Calculated properties

r²SCAN+rVV10 shifted to the HSE06 gap run on C5H12AlN in P21/c, #14 finished: direct optical absorption onset E_onset at 1 μm⁻¹ = 6.60 eV, calculated E_onset − E_g = 0.28 eV, direct optical absorption onset E_onset at 10 μm⁻¹ = 7.14 eV, direct contribution to the absorption coefficient at 589 nm = 0.00 per μm, photovoltaic efficiency limit of a 0.5 μm film from direct optical transitions = 0.0 %
r²SCAN+rVV10 shifted to the HSE06 gap run on ThCsSe2Cl in P21/m, #11 finished: direct optical absorption onset E_onset at 1 μm⁻¹ = 3.39 eV, calculated E_onset − E_g = 0.25 eV, direct optical absorption onset E_onset at 10 μm⁻¹ = 3.67 eV, direct contribution to the absorption coefficient at 589 nm = 0.00 per μm, photovoltaic efficiency limit of a 0.5 μm film from direct optical transitions = 1.5 %
r²SCAN shifted to the HSE06 gap run on BaWTeO5F2 in P21/c finished: direct optical absorption onset E_onset at 1 μm⁻¹ = 4.76 eV, calculated E_onset − E_g = 0.21 eV, direct optical absorption onset E_onset at 10 μm⁻¹ = 4.93 eV, direct contribution to the absorption coefficient at 589 nm = 0.00 per μm, photovoltaic efficiency limit of a 0.5 μm film from direct optical transitions = 0.0 %
r²SCAN+rVV10 shifted to the HSE06 gap run on PaOBr3 in C2/m, #12 finished: direct optical absorption onset E_onset at 1 μm⁻¹ = 3.15 eV, calculated E_onset − E_g = 0.02 eV, direct optical absorption onset E_onset at 10 μm⁻¹ = 3.61 eV, direct contribution to the absorption coefficient at 589 nm = 0.00 per μm, photovoltaic efficiency limit of a 0.5 μm film from direct optical transitions = 3.0 %
r²SCAN+rVV10 shifted to the HSE06 gap run on InCs3O3 in P21/c, #14 finished: direct optical absorption onset E_onset at 1 μm⁻¹ = 4.05 eV, calculated E_onset − E_g = 0.29 eV, direct optical absorption onset E_onset at 10 μm⁻¹ = 4.62 eV, direct contribution to the absorption coefficient at 589 nm = 0.00 per μm, photovoltaic efficiency limit of a 0.5 μm film from direct optical transitions = 0.0 %
r²SCAN shifted to the HSE06 gap run on Ti2Cd2BaO7 in Imm2, #44 finished: direct optical absorption onset E_onset at 1 μm⁻¹ = 4.13 eV, calculated E_onset − E_g = 0.85 eV, direct optical absorption onset E_onset at 10 μm⁻¹ = 4.21 eV, direct contribution to the absorption coefficient at 589 nm = 0.00 per μm, photovoltaic efficiency limit of a 0.5 μm film from direct optical transitions = 0.0 %
r²SCAN shifted to the HSE06 gap run on BiCa2SbO6 in R3, #146 finished: direct optical absorption onset E_onset at 1 μm⁻¹ = 3.95 eV, calculated E_onset − E_g = 0.31 eV, direct optical absorption onset E_onset at 10 μm⁻¹ = 4.16 eV, direct contribution to the absorption coefficient at 589 nm = 0.00 per μm, photovoltaic efficiency limit of a 0.5 μm film from direct optical transitions = 0.0 %
r²SCAN+U+rVV10 shifted to the HSE06 gap run on NiCsBr3 in P63/mmc, #194 finished: direct optical absorption onset E_onset at 1 μm⁻¹ = 3.79 eV, calculated E_onset − E_g = 0.11 eV, direct optical absorption onset E_onset at 10 μm⁻¹ = 4.08 eV, direct contribution to the absorption coefficient at 589 nm = 0.00 per μm, photovoltaic efficiency limit of a 0.5 μm film from direct optical transitions = 0.3 %
r²SCAN shifted to the HSE06 gap run on orthorhombic LiTiO5P finished: direct optical absorption onset E_onset at 1 μm⁻¹ = 5.18 eV, calculated E_onset − E_g = 0.10 eV, direct optical absorption onset E_onset at 10 μm⁻¹ = 5.51 eV, direct contribution to the absorption coefficient at 589 nm = 0.00 per μm, photovoltaic efficiency limit of a 0.5 μm film from direct optical transitions = 0.0 %
r²SCAN+rVV10 shifted to the HSE06 gap run on C18H16N6 in P21/c, #14 finished: direct optical absorption onset E_onset at 1 μm⁻¹ = 4.15 eV, calculated E_onset − E_g = 0.10 eV, direct optical absorption onset E_onset at 10 μm⁻¹ = 4.16 eV, direct contribution to the absorption coefficient at 589 nm = 0.00 per μm, photovoltaic efficiency limit of a 0.5 μm film from direct optical transitions = 0.0 %
r²SCAN shifted to the HSE06 gap + spin-orbit coupling run on LiHI in C2/m finished: direct optical absorption onset E_onset at 1 μm⁻¹ = 5.85 eV, calculated E_onset − E_g = 0.38 eV, direct optical absorption onset E_onset at 10 μm⁻¹ = 6.11 eV, direct contribution to the absorption coefficient at 589 nm = 0.00 per μm, photovoltaic efficiency limit of a 0.5 μm film from direct optical transitions = 0.0 %
r²SCAN+rVV10 shifted to the HSE06 gap run on BS in P-3m1, #164 finished: direct optical absorption onset E_onset at 1 μm⁻¹ = 4.33 eV, calculated E_onset − E_g = 1.30 eV, direct optical absorption onset E_onset at 10 μm⁻¹ = 4.69 eV, direct contribution to the absorption coefficient at 589 nm = 0.00 per μm, photovoltaic efficiency limit of a 0.5 μm film from direct optical transitions = 0.0 %
r²SCAN shifted to the HSE06 gap + spin-orbit coupling run on Al2PbS4 in Cccm, #66 finished: direct optical absorption onset E_onset at 1 μm⁻¹ = 3.07 eV, calculated E_onset − E_g = 0.17 eV, direct optical absorption onset E_onset at 10 μm⁻¹ = 3.31 eV, direct contribution to the absorption coefficient at 589 nm = 0.00 per μm, photovoltaic efficiency limit of a 0.5 μm film from direct optical transitions = 4.1 %
r²SCAN+rVV10 shifted to the HSE06 gap run on SrCl6F2 in P-1, #2 finished: direct optical absorption onset E_onset at 1 μm⁻¹ = 3.06 eV, calculated E_onset − E_g = 0.03 eV, direct optical absorption onset E_onset at 10 μm⁻¹ = 3.06 eV, direct contribution to the absorption coefficient at 589 nm = 0.00 per μm, photovoltaic efficiency limit of a 0.5 μm film from direct optical transitions = 3.9 %
r²SCAN shifted to the HSE06 gap run on ErPS4 in I41/acd, #142 (remark: 4f levels left out) finished: direct optical absorption onset E_onset at 1 μm⁻¹ = 3.27 eV, calculated E_onset − E_g = 0.08 eV, direct optical absorption onset E_onset at 10 μm⁻¹ = 4.16 eV, direct contribution to the absorption coefficient at 589 nm = 0.00 per μm, photovoltaic efficiency limit of a 0.5 μm film from direct optical transitions = 2.2 %
r²SCAN shifted to the HSE06 gap run on CaMg3O4 in Cmmm finished: direct optical absorption onset E_onset at 1 μm⁻¹ = 5.87 eV, calculated E_onset − E_g = 0.06 eV, direct optical absorption onset E_onset at 10 μm⁻¹ = 6.70 eV, direct contribution to the absorption coefficient at 589 nm = 0.00 per μm, photovoltaic efficiency limit of a 0.5 μm film from direct optical transitions = 0.0 %
r²SCAN+rVV10 shifted to the HSE06 gap run on C14H15NO4 in P-1, #2 finished: direct optical absorption onset E_onset at 1 μm⁻¹ = 3.19 eV, calculated E_onset − E_g = 0.13 eV, direct optical absorption onset E_onset at 10 μm⁻¹ = 3.24 eV, direct contribution to the absorption coefficient at 589 nm = 0.00 per μm, photovoltaic efficiency limit of a 0.5 μm film from direct optical transitions = 2.1 %
r²SCAN+rVV10 shifted to the HSE06 gap run on Rb2TmYSe4 in P2/m (remark: 4f levels left out) finished: direct optical absorption onset E_onset at 1 μm⁻¹ = 3.56 eV, calculated E_onset − E_g = 0.81 eV, direct optical absorption onset E_onset at 10 μm⁻¹ = 3.63 eV, direct contribution to the absorption coefficient at 589 nm = 0.00 per μm, photovoltaic efficiency limit of a 0.5 μm film from direct optical transitions = 0.9 %
r²SCAN shifted to the HSE06 gap run on Dy3S2Cl5 in Pnma, #62 (remark: 4f levels left out) finished: direct optical absorption onset E_onset at 1 μm⁻¹ = 4.40 eV, calculated E_onset − E_g = 0.09 eV, direct optical absorption onset E_onset at 10 μm⁻¹ = 4.49 eV, direct contribution to the absorption coefficient at 589 nm = 0.00 per μm, photovoltaic efficiency limit of a 0.5 μm film from direct optical transitions = 0.0 %
r²SCAN+rVV10 shifted to the HSE06 gap run on LaSr2RbBr8 in P2/m, #10 finished: direct optical absorption onset E_onset at 1 μm⁻¹ = 5.61 eV, calculated E_onset − E_g = 0.40 eV, direct optical absorption onset E_onset at 10 μm⁻¹ = 6.02 eV, direct contribution to the absorption coefficient at 589 nm = 0.00 per μm, photovoltaic efficiency limit of a 0.5 μm film from direct optical transitions = 0.0 %
r²SCAN shifted to the HSE06 gap run on K2SiO3 in P21/c, #14 finished: direct optical absorption onset E_onset at 1 μm⁻¹ = 6.30 eV, calculated E_onset − E_g = 0.75 eV, direct optical absorption onset E_onset at 10 μm⁻¹ = 7.40 eV, direct contribution to the absorption coefficient at 589 nm = 0.00 per μm, photovoltaic efficiency limit of a 0.5 μm film from direct optical transitions = 0.0 %
r²SCAN+rVV10 shifted to the HSE06 gap run on Sn2KCl5 in I4/mcm, #140 finished: direct optical absorption onset E_onset at 1 μm⁻¹ = 3.84 eV, calculated E_onset − E_g = 0.10 eV, direct optical absorption onset E_onset at 10 μm⁻¹ = 3.94 eV, direct contribution to the absorption coefficient at 589 nm = 0.00 per μm, photovoltaic efficiency limit of a 0.5 μm film from direct optical transitions = 0.2 %
r²SCAN+U shifted to the HSE06 gap run on NiPO4 in Pna21, #33 finished: direct optical absorption onset E_onset at 1 μm⁻¹ = 3.04 eV, calculated E_onset − E_g = 0.03 eV, direct optical absorption onset E_onset at 10 μm⁻¹ = 3.16 eV, direct contribution to the absorption coefficient at 589 nm = 0.00 per μm, photovoltaic efficiency limit of a 0.5 μm film from direct optical transitions = 4.1 %
r²SCAN shifted to the HSE06 gap run on Na2UMo2O10 in P212121 finished: direct optical absorption onset E_onset at 1 μm⁻¹ = 4.40 eV, calculated E_onset − E_g = 0.16 eV, direct optical absorption onset E_onset at 10 μm⁻¹ = 4.67 eV, direct contribution to the absorption coefficient at 589 nm = 0.00 per μm, photovoltaic efficiency limit of a 0.5 μm film from direct optical transitions = 0.0 %
r²SCAN+U shifted to the HSE06 gap run on KCoCl3 in P63/mmc finished: direct optical absorption onset E_onset at 1 μm⁻¹ = 4.42 eV, calculated E_onset − E_g = 0.12 eV, direct optical absorption onset E_onset at 10 μm⁻¹ = 5.28 eV, direct contribution to the absorption coefficient at 589 nm = 0.00 per μm, photovoltaic efficiency limit of a 0.5 μm film from direct optical transitions = 0.0 %
r²SCAN shifted to the HSE06 gap run on Ba3Be2B5O13H in Cm, #8 finished: direct optical absorption onset E_onset at 1 μm⁻¹ = 6.12 eV, calculated E_onset − E_g = 0.93 eV, direct optical absorption onset E_onset at 10 μm⁻¹ = 7.39 eV, direct contribution to the absorption coefficient at 589 nm = 0.00 per μm, photovoltaic efficiency limit of a 0.5 μm film from direct optical transitions = 0.0 %
r²SCAN+U shifted to the HSE06 gap run on VSnZnF6 in P-31c, #163 finished: direct optical absorption onset E_onset at 1 μm⁻¹ = 3.12 eV, calculated E_onset − E_g = 0.42 eV, direct optical absorption onset E_onset at 10 μm⁻¹ = 5.48 eV, direct contribution to the absorption coefficient at 589 nm = 0.00 per μm, photovoltaic efficiency limit of a 0.5 μm film from direct optical transitions = 3.1 %
r²SCAN+U shifted to the HSE06 gap run on Cs2NaMo3F12 in R-3m finished: direct optical absorption onset E_onset at 1 μm⁻¹ = 4.82 eV, calculated E_onset − E_g = 1.32 eV, direct optical absorption onset E_onset at 10 μm⁻¹ = 7.67 eV, direct contribution to the absorption coefficient at 589 nm = 0.00 per μm, photovoltaic efficiency limit of a 0.5 μm film from direct optical transitions = 0.0 %
r²SCAN shifted to the HSE06 gap run on AlBiF6 in R-3, #148 finished: direct optical absorption onset E_onset at 1 μm⁻¹ = 7.08 eV, calculated E_onset − E_g = 0.01 eV, direct optical absorption onset E_onset at 10 μm⁻¹ = 7.37 eV, direct contribution to the absorption coefficient at 589 nm = 0.00 per μm, photovoltaic efficiency limit of a 0.5 μm film from direct optical transitions = 0.0 %
r²SCAN+U+rVV10 shifted to the HSE06 gap run on Rb2LiVBr6 in C2/m finished: direct optical absorption onset E_onset at 1 μm⁻¹ = 2.79 eV, calculated E_onset − E_g = 0.02 eV, direct optical absorption onset E_onset at 10 μm⁻¹ = 3.32 eV, direct contribution to the absorption coefficient at 589 nm = 0.00 per μm, photovoltaic efficiency limit of a 0.5 μm film from direct optical transitions = 5.1 %
r²SCAN+U shifted to the HSE06 gap run on CoMgO2 in P21/m, #11 finished: direct optical absorption onset E_onset at 1 μm⁻¹ = 4.35 eV, calculated E_onset − E_g = 0.34 eV, direct optical absorption onset E_onset at 10 μm⁻¹ = 4.62 eV, direct contribution to the absorption coefficient at 589 nm = 0.00 per μm, photovoltaic efficiency limit of a 0.5 μm film from direct optical transitions = 0.0 %
r²SCAN+rVV10 shifted to the HSE06 gap run on InYPbCl6 in P-31c, #163 finished: direct optical absorption onset E_onset at 1 μm⁻¹ = 4.34 eV, calculated E_onset − E_g = 0.03 eV, direct optical absorption onset E_onset at 10 μm⁻¹ = 4.53 eV, direct contribution to the absorption coefficient at 589 nm = 0.00 per μm, photovoltaic efficiency limit of a 0.5 μm film from direct optical transitions = 0.0 %